[WC] Ta₂MgBa₃S₉ in P3̄m1 (remark: doubtful: the gap is so narrow that the bands may be inverted): electron band mass = 0.24 m0
[HSE06] SrPd3Cu2 in P6/mmm: calculated bandgap energy = 0.00 eV